intermetallic Ni<sub>4</sub>AgPdSn<sub>8</sub> (C2/m) | MACE-MPA-0 (machine-learned potential) | polycrystalline transverse sound velocity 2.051 km/s | θ<sub>D</sub>^el 250.8 K
CsKLi2Sn2S4 (Cm) | PBEsol | polycrystalline transverse sound velocity 1.608 km/s | θ<sub>D</sub>^el 177.9 K
intermetallic Ni<sub>5</sub>AuPd<sub>2</sub> (Cmmm) | PET-OMat-S (machine-learned potential) | polycrystalline transverse sound velocity 2.382 km/s | θ<sub>D</sub>^el 339.3 K